First-principles data

Sc6FeAl2 (P-62m) was studied in r2SCAN meta-GGA, where its bulk modulus equals 69 GPa.

Within r2SCAN+U, Ni3Se4O10Cl2 (C2/m) is found to have a bulk modulus of 49 GPa.

Within r2SCAN+rVV10, Ba3Hf2Se7 (I4/mmm) is found to have a bulk modulus of 59 GPa.

Within r2SCAN meta-GGA, SrLa4Al5 (P4/mmm) is found to have a bulk modulus of 46 GPa.

Co2PdGa2 (Immm) was studied in r2SCAN meta-GGA, where its bulk modulus equals 146 GPa.

ScCo4Ga3 (P4/mmm) was studied in r2SCAN meta-GGA, where its bulk modulus equals 149 GPa.

Within r2SCAN meta-GGA, TiCuSn (P63mc) is found to have a bulk modulus of 103 GPa.

SrCoRuO5 (P21/c) was studied in r2SCAN+U, where its bulk modulus equals 101 GPa.

Within r2SCAN meta-GGA, normal spinel Li2ZnCl4 is found to have a bulk modulus of 36 GPa.

Within r2SCAN meta-GGA, HfMn2B2 (I4/mmm) is found to have a bulk modulus of 182 GPa.

Within r2SCAN meta-GGA, Ti4Fe8GeSi3 (R-3m) is found to have a bulk modulus of 246 GPa.

Mo3In (P4/mmm) was studied in PET-MAD-S 1.6 (machine-learned potential) (remark: doubtful: it relaxed to a cell whose proportions differ from the given one's by over 8%), where its bulk modulus equals 169 GPa.

Within r2SCAN meta-GGA, A15 W3Si is found to have a bulk modulus of 297 GPa.

Within DFT (PBEsol), CoAsTe (Pmn21) is found to have a bulk modulus of 125 GPa.

Zn2MnO3 (Cmc21) was studied in r2SCAN meta-GGA, where its bulk modulus equals 139 GPa.

Within r2SCAN+U, FeV6Sb3O24 (R3) is found to have a bulk modulus of 34 GPa.